Computed values

r2SCAN+rVV10 run on Pm-3m ScAl3(111) on I41/amd Sn(100) finished: interfacial work of separation = 1.64 J m⁻², shortest interatomic distance across the interface = 2.83 Å, contact potential difference (CPD) = 0.27 eV
DFT (r2SCAN) run on monoclinic C3Cl5Gd6 (C2/m) finished: C46 = -5.0 GPa
hybrid DFT (HSE06) run on monoclinic AlCdCuTe3 (Cm) finished: maximum directional lattice thermal conductivity κ_lat at T = 300 K (BTE with HSE06 force constants) = 5.81 W/mK
DFT (r2SCAN) run on sodalite-type Al6Ca4O12Te (111) (remark: may be polar) finished: surface energy σ = 1.41 J m⁻²